1. KMnS2 (C2/c): DFT-r2SCAN closest Mn–S contact distance 2.27 Å, closest K–S contact distance 3.23 Å
2. Al<sub>0.66</sub>Si<sub>0.34</sub>O<sub>1.67</sub> glass: a learned potential dens. 2.665 g/cc, total atomic number density 79.235 atoms/nm³, mean cationic coordination number 4.260